With r²SCAN+U, we obtain for the (210) surface plane of schafarzikite-type MnSb2O4 (outermost layer 2 O (out of SbO2), subsurface Sb (out of SbO2), Sb (out of SbO), O, O (out of SbO) and 2 Mn, from the bulk band edges) a surface ionization potential of 5.66 eV. Calculations on the (20-3) surface plane of monoclinic RbNaLi6Si2O8 (C2/m, no. 12) (outermost layer Li (out of Li2Si), subsurface Rb0.5O2 (out of RbNaLi2O6), O, LiSi (out of Li2Si), Li (out of Li2Si), Rb0.5NaLi2O4 (out of RbNaLi2O6), O, LiSi (out of Li2Si) and Li2Si, from the bulk band edges) with HSE06 hybrid DFT yield a surface ionization potential of 5.82 eV. Calculations on the (110) surface plane of tetragonal FeTa2O6 (P4_2/mnm, no. 136) with r2SCAN meta-GGA yield a surface ionization potential of 4.71 eV. With HSE06 hybrid DFT, we obtain for the (010) surface plane of monoclinic DyP5 (P2_1/m, no. 11) (outermost layer P, subsurface P and P, from the bulk band edges) (remark: 4f levels left out) a surface ionization potential of 5.56 eV. With HSE06 hybrid DFT, we obtain for the (10-11) surface plane of rhombohedral Sr3CaMnO6 (R-3c, no. 167) (outermost layer Sr, subsurface O, from the bulk band edges) a surface ionization potential of 5.34 eV. With r2SCAN meta-GGA, we obtain for the (20-1) surface plane of monoclinic Gd4VO4Se4 (C2/m, no. 12) a surface ionization potential of 5.58 eV. Calculations on the (001) surface plane of orthorhombic CsB3O5 (P2_12_12_1, no. 19) (outermost layer a half-occupied layer of O, subsurface B, a half-occupied layer of O, O, Cs, B, B, O, O, O, O, B, B, Cs, O, 2 O, B, B, 2 O and O, from the bulk band edges) with HSE06 hybrid DFT yield a surface ionization potential of 8.62 eV. Calculations on the (110) surface plane of triclinic Ca2MgMoO6 (P-1, no. 2) with r2SCAN meta-GGA yield a surface ionization potential of 5.22 eV. With r²SCAN+rVV10, we obtain for the (111) surface of K2C2O4 (Pbam) a surface ionization potential of 5.14 eV. With HSE06 hybrid DFT, we obtain for the (001) surface plane of tetragonal WO3 (P-42_1m, no. 113) (outermost layer a half-occupied layer of O, subsurface W, from the bulk band edges) a surface ionization potential of 8.70 eV. Calculations on the (01-15) surface of delafossite LuAgO2 (R-3m) (ending in half a plane of Ag over O, from the bulk band edges) with HSE06 hybrid DFT yield a surface ionization potential of 5.61 eV. With HSE06 hybrid DFT, we obtain for the (30-1) surface plane of monoclinic CdZnTe2 (Cm, no. 8) (outermost layer CdTe (out of CdZnTe2), subsurface CdZnTe2, from the bulk band edges) a surface ionization potential of 5.63 eV. Calculations on the (101) surface plane of tetragonal Tl3BiCl6 (P4_2/m, no. 84) (outermost layer a half-occupied layer of Tl, subsurface Cl and Tl, from the bulk band edges) with HSE06 hybrid DFT yield a surface ionization potential of 6.71 eV. Calculations on the (001) surface of BaCaSn (Pnma) (14.3 Å film) with HSE06 hybrid DFT yield a surface ionization potential of 2.55 eV. With HSE06 hybrid DFT, we obtain for the (101) surface plane of orthorhombic NdPS (Pnma, no. 62) (outermost layer Nd, subsurface Nd and S, from the bulk band edges) (remark: 4f levels left out) a surface ionization potential of 4.14 eV. With HSE06 hybrid DFT, we obtain for the (001) surface of LaRhS3 (Pnma) (ending in S over La, from the bulk band edges) a surface ionization potential of 5.06 eV. With HSE06 hybrid DFT, we obtain for the (10-2) surface plane of monoclinic CaTi2F10 (C2, no. 5) (outermost layer F, subsurface F and CaTi2F6, from the bulk band edges) a surface ionization potential of 11.33 eV. Calculations on the (010) surface plane of monoclinic CsZnAs (C2/m, no. 12) (6.3 Å thick) with HSE12s yield a surface ionization potential of 3.92 eV. Calculations on the (10-10) surface of CrBr3 (P63/mcm) with r²SCAN+U+rVV10 yield a surface ionization potential of 7.02 eV. With r²SCAN+rVV10, we obtain for the (10-3) surface plane of monoclinic C9H4FeN2O4 (P2_1/c, no. 14) (outermost layer O (out of ON), subsurface H, C (out of FeC2ON), a half-occupied layer of C4O2H2, FeCON (out of FeC2ON), C2OH, ON, C6H2, N (out of ON) and C2OH, from the bulk band edges) a surface ionization potential of 4.76 eV. Calculations on the (001) surface of SrLa2RhO6 (P21/c) (ending in O over 2 La, from the bulk band edges) with r2SCAN meta-GGA yield a surface ionization potential of 2.94 eV. Calculations on the (111) surface plane of laurite (RuS2) (outermost layer 3 S, subsurface S, from the bulk band edges) with r2SCAN meta-GGA yield a surface ionization potential of 6.63 eV. With r²SCAN+rVV10, we obtain for the (10-1) surface of BiIn3S6 (P21/m) (ending in S over In and S, from the bulk band edges) a surface ionization potential of 6.18 eV. Calculations on the (110) surface plane of monoclinic Sr3Ta2O8 (C2/c, no. 15) (outermost layer SrO2, subsurface O, from the bulk band edges) with r2SCAN meta-GGA yield a surface ionization potential of 4.88 eV. Calculations on the (100) surface of BaSr3Ti4O12 (I4mm) (ending in half a plane of Ti4O8 over BaSr3O4, from the bulk band edges) with r2SCAN meta-GGA yield a surface ionization potential of 5.86 eV. With r2SCAN meta-GGA, we obtain for a (11-20) thin film of CdInPSe (with a thickness of about 8 Å, orientation given in the ordered crystal's own axes) an ionization potential of 5.70 eV. With r2SCAN meta-GGA, we obtain for the (001) surface of KIn6As5Te2 (P-4m2) a surface ionization potential of 2.62 eV. With HSE06 hybrid DFT, we obtain for the (001) surface plane of pirquitasite (Ag2ZnSnS4) (I-4, no. 82) (outermost layer a half-occupied layer of AgZn, subsurface 2 S, from the bulk band edges) a surface ionization potential of 5.27 eV. With HSE06 hybrid DFT, we obtain for the (110) surface of YCrO4F (C2/m) (ending in half a plane of O over half a plane of O and Cr, from the bulk band edges) a surface ionization potential of 9.38 eV. With r2SCAN meta-GGA, we obtain for the (010) surface plane of orthorhombic Mg3MoN4 (Pmn2_1, no. 31) a surface ionization potential of 4.78 eV. Calculations on the (010) surface plane of orthorhombic MgHgSe2 (Pmn2_1, no. 31) with r2SCAN meta-GGA yield a surface ionization potential of 6.01 eV. With HSE06 hybrid DFT, we obtain for the (110) surface plane of monoclinic Ag2Ga2Se3S (C2, no. 5) (outermost layer Se, subsurface Ga and Se, from the bulk band edges) a surface ionization potential of 6.18 eV.